Formula & Space group & Theory & Result \\
\hline
Al5 Sr2 Zn3 & P$\bar{4}$m2 & BEEF-vdW & cell volume (10 atoms) 215.7 Å³ \\
C3 Ge2 Si1 & P3m1 & r2SCAN & cell volume 68.26 Å³; number of formula units Z 1 \\
Be & P6$_3$/mmc & AM05 & cell volume 15.78 Å³; number of atoms in the cell 2 \\
AuInAs2 & P2/m & r2SCAN & cell volume (Z = 1) 89.68 Å³; volume per atom 22.42 Å³ \\
As3 Ga1 In2 & Cmc2$_1$ & r2SCAN+D3(BJ) & cell volume (Z = 4) 626.6 Å³; volume per atom 26.11 Å³ \\
Ir2 Ni1 Pt1 Si4 & Pm & SevenNet-0 (machine-learned potential) & cell volume (Z = 1) 114.3 Å³ \\
Ge2 Ni1 Tb1 & Immm & r2SCAN & cell volume 560.3 Å³; number of atoms in the cell 32; volume per atom 17.51 Å³ \\
Ca4 Ni3 O28 P8 Sc1 & P1 & r2SCAN+U & cell volume (Z = 1) 504.7 Å³ \\
Ag1 Cl2 Rb1 & P4/nmm & LDA & cell volume (8 atoms) 211.8 Å³; volume per atom 26.48 Å³ \\
Al1 N2 Sc1 & I4$_1$/amd & MACE-MPA-0 (machine-learned potential) & cell volume 160.7 Å³; number of formula units Z 4; volume per atom 10.05 Å³ \\
O30 Si1 Ti14 & P$\bar{4}$2m & r2SCAN & cell volume (Z = 1) 562.0 Å³; volume per atom 12.49 Å³ \\
Al1 Cu1 K2 P2 & Ibam & r2SCAN & cell volume (Z = 4) 521.0 Å³ \\